AsB3O6 [C2] was studied in PBEsol, where its directionally averaged long-wavelength refractive index equals 1.796. Within PBEsol, ordered Sr0.5Ca0.5SnTe0.5S1.5 [Pm] (remark: doubtful) is found to have a directionally averaged long-wavelength refractive index of 2.991.